Calculated properties

tetragonal ordered Al0.25Ga0.75P (#121) by PBEsol => lowest zone-center optical phonon frequency (negative if imaginary) 105.5 cm-1, lattice thermal conductivity at 300 K, averaged over x, y and z 51.54 W/(m K), lattice thermal conductivity perpendicular to the c axis at 300 K 51.67 W/(m K), lattice contribution to the c-axis thermal conductivity at 300 K 51.27 W/(m K), Tr(κ_L)/3 at 300 K with zero isotopic mass variance 53.07 W/(m K)
2H-WSSe (#186), isolated sheet, 1 layer thick by vdW-DF-cx => cleaving energy 0.43 J/m2
AgAl5S8 (F-43m) by r2SCAN+rVV10 => total magnetic moment per atom 0.00 μB per atom
Li3Co2TaO6 (Fddd) by r2SCAN+U => density ρ 6.17 g/cc, energy relative to the most stable decomposition products 7 meV per atom